With r2SCAN+rVV10, we obtain for rhombohedral UBa4S6 (R-3c) an energy separation to the next valence band of the same spin of 0.19 eV.

Calculations on Cs4CuP2Cl12 (C2/m) with r2SCAN+rVV10 yield an energy separation to the next valence band of the same spin of 0.19 eV.

With DFT (r2SCAN), we obtain for monoclinic Ba$_2$PrRuO$_6$ (C2/m) an energy separation to the next valence band of the same spin of 0.15 eV.

Calculations on monoclinic Y$_2$TiTe$_4$ (C2/m) with r2SCAN+rVV10 yield an energy separation to the next valence band of the same spin of 0.32 eV.

Calculations on monoclinic BaCrCl$_4$ (C2/m) with r2SCAN+U+rVV10 yield an energy separation to the next valence band of the same spin of 0.06 eV.

With DFT (r2SCAN), we obtain for orthorhombic RbRhF$_5$ (Imma) an energy separation to the next valence band of the same spin of 0.06 eV.

Calculations on monoclinic Ca$_5$Co$_2$Sc$_2$O$_{12}$ (C2) with r2SCAN+U yield an energy separation to the next valence band of the same spin of 0.02 eV.

With r2SCAN+rVV10, we obtain for monoclinic Cs$_2$SrUSe$_4$ (P2/m) an energy separation to the next valence band of the same spin of 0.33 eV.

With r2SCAN+U, we obtain for monoclinic ZnMnF$_5$ (C2/c) an energy separation to the next valence band of the same spin of 0.00 eV.

Calculations on La2Cu(SeO3)4 (P21/c) with DFT (r2SCAN) yield an energy separation to the next valence band of the same spin of 0.47 eV.

Calculations on CrVSe3 (P21/m) with DFT (r2SCAN) yield an energy separation to the next valence band of the same spin of 0.29 eV.

With r2SCAN+rVV10, we obtain for triclinic MnIn$_2$SeS$_3$ (P1) an energy separation to the next valence band of the same spin of 0.10 eV.

Calculations on Rb2YUTe4 (P2/m) with r2SCAN+rVV10 yield an energy separation to the next valence band of the same spin of 0.04 eV.

Calculations on trigonal LiBa$_2$CoH$_6$ (P$\bar{3}$m1) with DFT (r2SCAN) yield an energy separation to the next valence band of the same spin of 0.80 eV.

Calculations on orthorhombic CmCoH$_4$ (Cmcm) with DFT (r2SCAN) yield an energy separation to the next valence band of the same spin of 0.91 eV.

With r2SCAN+U, we obtain for trigonal Ba$_3$NiOs$_2$O$_9$ (P$\bar{3}$m1) an energy separation to the next valence band of the same spin of 0.00 eV.

Calculations on trigonal Fr$_3$V$_3$O$_8$ (P$\bar{3}$m1) with r2SCAN+U yield an energy separation to the next valence band of the same spin of 0.08 eV.

With r2SCAN+U+rVV10, we obtain for monoclinic KWCl$_6$ (C2/c) an energy separation to the next valence band of the same spin of 0.80 eV.

Calculations on TbCrO3 (Pnma) with r2SCAN+U yield an energy separation to the next valence band of the same spin of 0.00 eV.

Calculations on trigonal Tl$_3$Fe$_2$Cl$_9$ (P$\bar{3}$m1) with r2SCAN+U+rVV10 yield an energy separation to the next valence band of the same spin of 0.05 eV.

Calculations on triclinic K$_2$MnGeCl$_6$ (P$\bar{1}$) with r2SCAN+U+rVV10 yield an energy separation to the next valence band of the same spin of 0.36 eV.

Calculations on tetragonal SrMn$_2$P$_2$ (I4/mmm) with DFT (r2SCAN) yield an energy separation to the next valence band of the same spin of 0.14 eV.

With r2SCAN+rVV10, we obtain for orthorhombic TcI$_2$Cl$_2$ (Immm) an energy separation to the next valence band of the same spin of 0.18 eV.

With r2SCAN+rVV10, we obtain for monoclinic LaAmCl$_4$ (C2/c) an energy separation to the next valence band of the same spin of 0.01 eV.

Calculations on Bi2NiInO6 (Pc) with r2SCAN+U yield an energy separation to the next valence band of the same spin of 0.18 eV.

Calculations on monoclinic Co$_2$Mn$_3$S$_8$ (C2/m) with DFT (r2SCAN) yield an energy separation to the next valence band of the same spin of 0.00 eV.

With r2SCAN+U+rVV10, we obtain for tetragonal CoBaCl4 (I41/amd) an energy separation to the next valence band of the same spin of 0.00 eV.

Calculations on KNa2PuBr6 (R3) with r2SCAN+rVV10 yield an energy separation to the next valence band of the same spin of 0.21 eV and an energy spacing ΔE between the α- and β-spin valence-band tops of 1.78 eV.

With r2SCAN+U+rVV10, we obtain for MnHCO3 (P21/c) an energy separation to the next valence band of the same spin of 0.00 eV.

With DFT (r2SCAN), we obtain for triclinic SrAgW$_2$O$_8$ (P$\bar{1}$) an energy separation to the next valence band of the same spin of 0.94 eV.

Calculations on monoclinic CeAg3Cs2F12 (C2) with DFT (r2SCAN) yield an energy separation to the next valence band of the same spin of 0.04 eV.

Calculations on monoclinic C$_{20}$H$_{12}$MnN$_2$O$_4$ (C2/c) with r2SCAN+rVV10 yield an energy separation to the next valence band of the same spin of 0.23 eV.